First-principles data

Task: estimate the r2SCAN result for the (111̄) surface plane of Sc₁₅VRu₈OsPt₇ (#8).
Answer: specific surface energy 2.04 J/m2

Q: What does r2SCAN+rVV10 give for the (102) surface plane of TlAs (#129)?
A: The specific surface energy is 0.27 J/m2.

Task: estimate the r2SCAN result for the (010) surface plane of SrZn₄Ge₂ (#65).
Answer: specific surface energy 0.77 J/m2

Q: What does r2SCAN+rVV10 give for the (100) surface plane of Al₃AsTe₃ (#8)?
A: The specific surface energy is 0.55 J/m2.

Task: estimate the HSE06 result for the (001) surface plane of SrYCuSe₃ (#11) (8.7 Å film).
Answer: specific surface energy 0.37 J/m2

Task: estimate the PBEsol result for the (100) surface plane of Sc₆RuCo (#139) (11.1 Å film).
Answer: specific surface energy 1.38 J/m2

Q: What does r2SCAN+rVV10 give for the (111) surface plane of YSF (#198)?
A: The specific surface energy is 0.92 J/m2.

Q: What does r2SCAN give for the (110) surface plane of Zr₃CdN (#221)?
A: The specific surface energy is 2.10 J/m2.

Q: What does r2SCAN+rVV10 give for the (021) surface of Pb6Te5 (C2/m)?
A: The specific surface energy is 0.34 J/m2.

Q: What does r2SCAN give for the (101) surface plane of Li₂LaTa₂O₇ (#139) (outermost layer a half-occupied layer of La, subsurface O)?
A: The specific surface energy is 1.21 J/m2.

Task: estimate the r2SCAN result for the (201) surface of Ti6PtBi (Pm-3).
Answer: specific surface energy 1.83 J/m2

Task: estimate the PET-MAD-S 1.6 (machine-learned potential) result for the (001) surface plane of TiGa₂ (#141) (12.1 Å film).
Answer: specific surface energy 1.57 J/m2

Q: What does r2SCAN give for the (001) surface plane of Sr₆Ru₅O₁₈ (#14)?
A: The specific surface energy is 0.63 J/m2.

Q: What does r2SCAN+rVV10 give for the (100) surface of Sr3As4 (Fdd2)?
A: The specific surface energy is 0.69 J/m2.

Q: What does r2SCAN give for the (10-10) surface of La3MnGaS7 (P63) (ending in S over S and La)?
A: The specific surface energy is 0.81 J/m2.

Task: estimate the r2SCAN result for the (211) surface plane of KNaMo₂O₆ (#123).
Answer: specific surface energy 1.15 J/m2

Task: estimate the r2SCAN result for the (112̄0) surface plane of Sc₄Zn₃Al (#166) (9.4 Å film).
Answer: specific surface energy 1.46 J/m2

Q: What does r2SCAN+rVV10 give for the (131) surface plane of BaHgSnTe₄ (#43) (remark: may be polar)?
A: The specific surface energy is 0.41 J/m2.

Q: What does r2SCAN give for the (110) surface plane of melilite-type Na₂LiBe₂F₇ (outermost layer a half-occupied layer of Li, subsurface 2 F)?
A: The specific surface energy is 0.52 J/m2.

Q: What does r2SCAN+rVV10 give for the (102) surface plane of chalcopyrite CdSiAs₂?
A: The specific surface energy is 0.79 J/m2.

Task: estimate the r2SCAN result for the (011̄1) surface plane of Y₆Ni₂₃ (#156).
Answer: specific surface energy 1.89 J/m2

Q: What does r2SCAN give for the (110) surface plane of pyrite-type PtN₂ (remark: may be polar)?
A: The specific surface energy is 2.79 J/m2.

Task: estimate the r2SCAN result for the (011̄2) surface plane of Mg₃IrO₆ (#148).
Answer: specific surface energy 1.24 J/m2

Q: What does r2SCAN+rVV10 give for the (011) surface plane of Mg₃Ni₂Al₉ (#71) (no spin)?
A: The specific surface energy is 1.10 J/m2.

Q: What does r2SCAN give for the (100) surface plane of BaLaPt₄ (#216) (another cut)?
A: The specific surface energy is 1.15 J/m2.

Q: What does r2SCAN give for the (110) surface plane of rock-salt RuH (9.8 Å film)?
A: The specific surface energy is 2.44 J/m2.

Q: What does r2SCAN give for the (110) surface plane of InAlI₃ (#14)?
A: The specific surface energy is 0.05 J/m2.

Task: estimate the r2SCAN result for the (010) surface plane of Pr₃OsSi (#69) (remark: perhaps lowered by a distortion).
Answer: specific surface energy 0.74 J/m2

Q: What does r2SCAN give for the (01-18) surface of LaPaC2 (R-3m)?
A: The specific surface energy is 1.16 J/m2.

Task: estimate the PET-MAD-S 1.6+D3(BJ) (machine-learned potential) result for the (010) surface plane of LaAs₂ (#14) (13.7 Å film).
Answer: specific surface energy 0.97 J/m2

Task: estimate the r2SCAN+U result for the (010) surface plane of SrV₂O₅ (#59) (outermost layer O, subsurface V, O and SrO).
Answer: specific surface energy 1.03 J/m2

Q: What does r2SCAN give for the (110) surface plane of LiAg₂₆F₂₇ (#225)?
A: The specific surface energy is 0.49 J/m2.